Computed values

1. ilmenite-type ZnGeO3 (R-3): r²SCAN average second-order on-site IFC of Zn atoms 146 N/m, average second-order on-site IFC of Ge atoms 437 N/m, average second-order on-site IFC of O atoms 253 N/m
2. hafnium zirconate (I4_1md): r²SCAN average second-order on-site IFC of Hf atoms 333 N/m, average second-order on-site IFC of Zr atoms 327 N/m, average second-order on-site IFC of O atoms 224 N/m
3. changchengite (IrBiS): r²SCAN average second-order on-site IFC of Bi atoms 216 N/m, average second-order on-site IFC of Ir atoms 236 N/m, average second-order on-site IFC of S atoms 168 N/m
4. BaGeN2 (Cmce): r²SCAN average second-order on-site IFC of Ba atoms 87 N/m, average second-order on-site IFC of Ge atoms 427 N/m, average second-order on-site IFC of N atoms 229 N/m